First-principles data

tetragonal Sr2FeHfO6 (P4/mmm); hybrid DFT (HSE06); calculated band gap in one spin channel 2.22 eV
hexagonal Fr2GdF6 (P-62m); hybrid DFT (HSE06); calculated band gap in one spin channel 8.52 eV
monoclinic Rb2BaV3F12 (C2/m); hybrid DFT (HSE06); calculated band gap in one spin channel 7.93 eV
monoclinic Cr2MoF8 (C2/m); hybrid DFT (HSE06); calculated band gap in one spin channel 4.63 eV
cubic ZnMn2Se4 (Fd-3m); hybrid DFT (HSE06); calculated band gap in one spin channel 1.67 eV
rhombohedral Cs4CuP2 (R-3m); hybrid DFT (HSE06); calculated band gap in one spin channel 1.87 eV
monoclinic Sr3Co2CmO8 (Cm); hybrid DFT (HSE06); calculated band gap in one spin channel 3.41 eV
orthorhombic nickel arsenic sulfide (Pmn2_1); hybrid DFT (HSE06); calculated band gap in one spin channel 1.17 eV
monoclinic Bi2In3O8 (C2/m); hybrid DFT (HSE06); calculated band gap in one spin channel 3.28 eV
tetragonal Sr2LaMn2O7 (I4mm); hybrid DFT (HSE06); calculated band gap in one spin channel 3.85 eV
tetragonal Ac2MnScO6 (P4/mmm); hybrid DFT (HSE06); calculated band gap in one spin channel 4.96 eV
tetragonal Rb3Cr2Cl7 (I4/mmm); hybrid DFT (HSE06); calculated band gap in one spin channel 6.26 eV
monoclinic Ca2Ce3PuN6 (C2/m); hybrid DFT (HSE06); calculated band gap in one spin channel 2.07 eV
rhombohedral Rb6ThF12 (R-3); hybrid DFT (HSE06); calculated band gap in one spin channel 8.32 eV
monoclinic Ag3IrCl6F2 (C2/m); hybrid DFT (HSE06); calculated band gap in one spin channel 3.43 eV
monoclinic ScCr2Te4 (C2/m); hybrid DFT (HSE06); calculated band gap in one spin channel 0.90 eV
CoCrN2 (I-42d); hybrid DFT (HSE06); calculated band gap in one spin channel 1.78 eV
trigonal Rb3Ag2VBr9 (P-3m1); hybrid DFT (HSE06); calculated band gap in one spin channel 1.97 eV
orthorhombic CeAm3As4 (Cmmm); hybrid DFT (HSE06); calculated band gap in one spin channel 0.48 eV
cubic Cu6NiGeS8 (F-43m); hybrid DFT (HSE06); calculated band gap in one spin channel 0.51 eV
SrAg4Br8 (R-3m); hybrid DFT (HSE06); calculated band gap in one spin channel 4.09 eV
rhombohedral BaScF6 (R-3m); hybrid DFT (HSE06); calculated band gap in one spin channel 9.82 eV
trigonal Ac3ZnFe2O9 (P-3m1); hybrid DFT (HSE06); calculated band gap in one spin channel 3.47 eV
orthorhombic Zr2(PO4)3 (Pbcn); hybrid DFT (HSE06); calculated band gap in one spin channel 6.62 eV